First-principles data

orthorhombic ScZr5Ru6 (Cmmm, No. 65) by DFT (r2SCAN) => wavelength (dip in reflectance) 480 nm, reflectance (dip in reflectance) 47 %
orthorhombic Sc3NbN4 (Cmmm, No. 65) by DFT (r2SCAN) => elastic constant (C44) 176 GPa, elastic constant (C55) 192 GPa, elastic constant (C66) 177 GPa
rhombohedral NiGeO3 (R-3, No. 148) by HSEsol => magnetic moment 0.4 μB per atom
orthorhombic CsMn2V2O7Cl (Pma2, No. 28) by r2SCAN+U shifted to the HSE06 gap => refractive index at long wavelengths 1.96, electronic permittivity 3.83, refractive index at 589 nm 2.03, birefringence at long wavelengths 0.072, birefringence at 589 nm 0.070, Abbe number 15
SrTaO2N (Pmc21) by DFT (r2SCAN) => nearest neighbours (Ta–N) 1.89 Å, nearest neighbours (Ta–O) 2.01 Å, nearest neighbours (Sr–O) 2.63 Å
cubic BeS(111)A on cubic BAs(111)B, lattice match 4 by r2SCAN+rVV10 with HSE06 band edges (remark: not checked against measurements) => valence offset (film less substrate) -2.08 eV
tetragonal HfCo2Zn (P4/mmm, No. 123) by DFT (r2SCAN) => field gradient Vzz (Hf) 4.61 ×10²¹ V/m², field gradient's asymmetry (Hf) 0.00, quadrupole coupling size (Hf) 376 MHz, highest NQR line (Hf) 80.5 MHz, field gradient Vzz (Co) -2.67 ×10²¹ V/m², field gradient's asymmetry (Co) 0.31
ZrMnAu4 (P4/mmm) by DFT (r2SCAN) => electrons per atom (filled shells, Zr 4d) 3.1, band centre from the Fermi level (filled shells, Zr 4d) -2.89 eV, electrons per atom (filled shells, Mn 3d) 5.5, band centre from the Fermi level (filled shells, Mn 3d) -3.36 eV, electrons per atom (filled shells, Au 5d) 9.6, band centre from the Fermi level (filled shells, Au 5d) -5.00 eV
orthorhombic BiF3 (Cmcm, No. 63) by DFT (r2SCAN) => field gradient Vzz (Bi) -7.84 ×10²¹ V/m², field gradient's asymmetry (Bi) 0.53, quadrupole coupling size (Bi) 80.0 MHz, highest NQR line (Bi) 13.0 MHz
PbMnO(BO3) (Pnma) by r2SCAN+U => rms displacement along one axis at 298 K (Pb) 0.098 Å, rms displacement along one axis at 298 K (Mn) 0.077 Å, rms displacement along one axis at 298 K (B) 0.085 Å, rms displacement along one axis at 298 K (O) 0.097 Å
rhombohedral Ag4GeSb3Te8 (R-3m, No. 166) by r2SCAN+rVV10 => unscreened plasma energy of free electrons 3.61 eV, least unscreened plasma energy over polarisations 3.36 eV, lowest plasmon 15.64 eV, sunlight absorbed by an opaque piece 38 %, daylight through a 10 nm film 6 %, width of hyperbolic range 0.00 eV
Cu2MgSiS4 (Pmn21) by DFT (r2SCAN) => band gap's slope at 300 K (by thermal expansion) -0.15 meV/K, band gap's zero point shift (by thermal expansion) -38 meV, band gap's shift at 300 K (by thermal expansion) -62 meV
orthorhombic PrFeSi2 (Cmcm, No. 63) by DFT (r2SCAN) => shear modulus 70 GPa, Young's modulus 170 GPa
a-Hf0.67Zr0.25Zn0.08O1.92 by r2SCAN+rVV10 (remark: a learned potential made the glass) => mean Born charge (Hf) 4.97 e, mean Born charge (O) -2.51 e, mean Born charge (Zn) 2.27 e, mean Born charge (Zr) 5.19 e
trigonal Pb3Zn3PoO6(PO4)2 (P321, No. 150) by DFT (r2SCAN) => volume 14 Å³ per atom
CsCl-type CoSi (Pm-3m), -0.8% uniaxial strain along [001] by DFT (PBEsol) => volume 10 Å³ per atom
hexagonal MgZnIn (P63/mmc, No. 194) by DFT (r2SCAN) => states at the Fermi level 0.33 per eV per atom
orthorhombic La3In2 (Immm, No. 71), (010) biaxial strain, ε = -1.2% by BLYP (remark: doubtful: it relaxed to a cell whose proportions differ from the given one's by over 8%) => density of states within about 0.2 eV of the Fermi level 1.158 states/eV per atom, energy relative to the unstrained cell 1.735 meV/atom, mean in-plane stress, positive in tension -0.745 GPa
Rb2LiNbSe4 (Fddd) by hybrid DFT (HSE06) => calculated band gap 2.6 eV
YSc4Ga5 (P4/mmm) by DFT (r2SCAN) => states at the Fermi level per eV per atom of its element (Y 4d) 0.53, states at the Fermi level per eV per atom of its element (Sc 3d) 0.56, states at the Fermi level per eV per atom of its element (Ga 4s) 0.050, states at the Fermi level per eV per atom of its element (Ga 4p) 0.16
tetragonal BaTiIr (P4/nmm, No. 129) by DFT (r2SCAN) => states at the Fermi level 0.91 per eV per atom
rhombohedral CaIn2As2 (R-3m, No. 166) by r2SCAN + SOC (remark: The undoped crystal's own electrons and holes change the coefficient by 10 μV/K or more up to 10¹⁸ per cm³ at 600 K and up to 10¹⁹ at 900 K, and the second set's often at heavier doping and lower temperature too. Those values hang on the gap, and on giving electrons and holes the same relaxation time. r2SCAN usually makes a gap too narrow. HSE06 gives these bands a gap of 0.44 eV) => undoped Seebeck coefficient (a, 300 K) -452 μV/K, undoped Seebeck coefficient (a, 600 K) -270 μV/K, undoped Seebeck coefficient (a, 900 K) -200 μV/K, undoped Seebeck coefficient (c, 900 K) 86 μV/K
tetragonal ZnAl2SnN4 (I-42m, No. 121) by HSE06 with spin-orbit coupling where it matters, at 300 K => density-of-states mass of the holes in HSE06 2.20 mₑ
triclinic InU3O10 (P-1, No. 2) by r2SCAN+U => elastic constant (C44) 66.2 GPa, elastic constant (C55) 77.1 GPa, elastic constant (C66) 94.4 GPa, elastic constant (C14) -21.2 GPa, elastic constant (C15) -8.9 GPa, elastic constant (C16) 0.0 GPa